{"formula": "cubic Cr1 Cu6 O8", "sg": "#225", "xc": "r²SCAN+U", "remark": "not an altermagnet", "spin polarisation of the current along its most favourable direction [%]": 0.00, "maximal altermagnetic spin-splitting energy [eV]": 0.00, "average altermagnetic spin splitting [eV]": 0.000}
{"formula": "orthorhombic Ca2 Ce1 O4", "sg": "#55", "xc": "HSE06", "calculated band-gap energy [eV]": 4.13}
{"formula": "orthorhombic Fe2 Pt2 Rh3", "sg": "#65", "xc": "r²SCAN", "reflectance at a wavelength of 450 nm [%]": 72, "reflectance at a wavelength of 550 nm [%]": 71, "reflectance at a wavelength of 633 nm [%]": 73, "reflectance at a wavelength of 650 nm [%]": 73}
{"formula": "monoclinic C1 P1 Sc4", "sg": "#15", "xc": "r²SCAN", "Curie–Weiss temperature [K]": 58}
{"formula": "orthorhombic Al5 Ta1 Ti6", "sg": "#65", "xc": "r²SCAN", "V/N [Å3/atom]": 16.3}
{"formula": "orthorhombic Al1 Au1 Mo1 Ti1", "sg": "#47", "xc": "r²SCAN", "V/N [Å3/atom]": 15.6}
{"formula": "orthorhombic Ir3 Mo1", "sg": "#59", "xc": "r²SCAN", "density of states at the Fermi level [per eV per atom]": 0.62}
{"formula": "monoclinic Pd1 Pt3 Te8", "sg": "#12", "xc": "r²SCAN+rVV10", "formation energy [eV/atom]": -0.41}
{"formula": "monoclinic La2 Sn1 Te1", "sg": "#15", "xc": "r²SCAN", "magnetic moment [μB/atom]": 0.00}
{"formula": "tetragonal Hf1 Pt4 Sb4 Ti2", "sg": "#121", "case": "(101) surface plane, Sb-terminated, with Pt beneath and, on the other side, Pt-terminated, with Sb beneath", "xc": "r²SCAN", "avg. surface energy γ_s [J/m2]": 1.40, "mean surface stress (f_xx + f_yy)/2 (tension positive) [N/m]": 1.2}
{"formula": "monoclinic Sb2 Ta1", "sg": "#12", "xc": "r²SCAN", "magnetic moment [μB/atom]": 0.00}
{"formula": "cubic Al1 H6 Na1 Rb2", "sg": "#225", "xc": "r²SCAN", "V/N [Å3/atom]": 14.2}